Calculated properties

When AlAu5 (Pmmn) is calculated with MACE-MPA-0 (machine-learned potential), the volume of the conventional unit cell is 211.5 Å³ and the number of atoms in the cell is 12.

We ran r2SCAN on Ti2CaO5 (Pmmn) and found that its conventional cell volume (Z = 2) is 205.0 Å³.

We ran r2SCAN on BeMgH4 (I-4) and found that its unit cell volume is 132.7 Å³ and its number of formula units Z is 2.

When C16H10HgN4O2 (P-1) is calculated with PET-OMat-S+D3(BJ) (machine-learned potential), the unit cell volume is 337.8 Å³, the number of atoms in the cell is 33 and the volume per atom is 10.24 Å³.

We ran r2SCAN on Rh4La3Ge16 (I4/mmm) and found that its volume of the unit cell is 916.8 Å³ and its number of atoms in the cell is 46.

When La3Zn2Ga (Cmmm) is calculated with r2SCAN, the unit cell volume is 319.8 Å³ and the number of formula units Z is 2.

When Ga2GeO5 (C2/c) is calculated with r2SCAN, the cell volume (32 atoms) is 303.4 Å³ and the volume per atom is 9.480 Å³.

We ran PET-OMat-S (machine-learned potential) on Al3NiPt (P3m1) and found that its volume of the conventional unit cell is 75.48 Å³ and its number of atoms in the cell is 5.